Calculations on La2Ir3CuGa4 in P-4m2 with PBEsol yield a cell volume V of 184.3 Å³, a number of formula units Z of 1 and a volume per atom of 18.43 Å³. With r²SCAN, we obtain for HfTa2Mo3C6 in P4/mmm a cell volume V of 131.1 Å³, a number of formula units Z of 1 and a volume per atom of 10.92 Å³. Calculations on Ti3S3Se2Te in P3m1 with rev-vdW-DF2 yield a cell volume V of 190.8 Å³ and a number of formula units Z of 1. With HSE06, we obtain for In2NbPO8 in Amm2 a cell volume V (Z = 2) of 324.0 Å³.